First-principles data

Calculations on monoclinic Cd₅HgTe₆ (C2) with MACE-MPA-0 (machine-learned potential) (remark: without LO-TO splitting) yield a highest optical phonon frequency at Γ of 137 cm^-1.

Calculations on RuSn (Pm-3m) with WC (remark: without LO-TO splitting) yield a highest optical phonon frequency at Γ of 163 cm^-1.

Calculations on Ag2HgGeS2Se2 (Fmm2) with PET-OMat-S (machine-learned potential) (remark: without LO-TO splitting) yield a highest optical phonon frequency at Γ of 322 cm^-1.

Calculations on orthorhombic Sc₂HfTe₄ (Cmmm) with r²SCAN (remark: without LO-TO splitting) yield a highest optical phonon frequency at Γ of 226 cm^-1.

With r²SCAN, we obtain for orthorhombic MgHgS₂ (Pna2₁) (remark: without LO-TO splitting) a highest optical phonon frequency at Γ of 353 cm^-1.

Calculations on orthorhombic PtSi₂ (Pnnm) with GGA-PBEsol (remark: without LO-TO splitting) yield a highest optical phonon frequency at Γ of 444 cm^-1.

Calculations on Nd2ScNO3 (I4mm) with MACE-MPA-0 (machine-learned potential) (remark: without LO-TO splitting) yield a highest optical phonon frequency at Γ of 675 cm^-1.

Calculations on rhombohedral Hf₃ON (R3m) with GGA-PBEsol (remark: without LO-TO splitting) yield a highest optical phonon frequency at Γ of 537 cm^-1.

With r2SCAN+rVV10, we obtain for trigonal WPtS₃Te (P3m1) (fixed VPtS₃Te cell) (remark: without LO-TO splitting) a highest optical phonon frequency at Γ of 344 cm^-1.

With rVV10, we obtain for monoclinic HfW₄S₁₀ (C2/m) (remark: without LO-TO splitting) a highest optical phonon frequency at Γ of 411 cm^-1.

With r2SCAN+D3(BJ), we obtain for triclinic C₁₈H₁₂N₆NiS₄ (P1̄) (at 1 GPa) (remark: without LO-TO splitting) a highest optical phonon frequency at Γ of 3402 cm^-1.

Calculations on orthorhombic TaPt₃ (Pmmn) with r²SCAN (remark: without LO-TO splitting) yield a highest optical phonon frequency at Γ of 180 cm^-1.